DFT results

We ran r2SCAN+rVV10 on cubic SnNiRhHf [F-43m] and found that its volume of the conventional unit cell is 254.6 Å³ and its number of atoms in the cell is 16.

We ran r2SCAN+rVV10 on tetragonal Pt5NiCr2 [I4/mmm] and found that its volume of the unit cell (16 atoms) is 225.9 Å³ and its volume per atom is 14.12 Å³.

When tetragonal Fe3MnGd4Si4 [I-42m] is calculated with PBEsol, the unit cell volume is 420.4 Å³ and the number of formula units Z is 2.

We ran r2SCAN on Ag4In4S6TeSe [P1] and found that its volume of the unit cell is 416.3 Å³, its number of atoms in the cell is 16 and its volume per atom is 26.02 Å³.

We ran r2SCAN on hexagonal Al4HfC4 [P-6m2] and found that its cell volume V (18 atoms) is 211.0 Å³.

When cubic Ti2Ni [Fm-3m] is calculated with vdW-DF2, the unit-cell volume is 208.5 Å³ and the number of formula units Z is 4.

We ran SevenNet-l3i5 (machine-learned potential) on tetragonal TiZnAg2Te4 [I-4] and found that its unit-cell volume (16 atoms) is 515.7 Å³.

We ran MACE-MPA-0+D3(BJ) (machine-learned potential) on cubic GaBa2SbO6 [Fm-3m] and found that its cell volume (Z = 4) is 534.7 Å³ and its volume per atom is 13.37 Å³.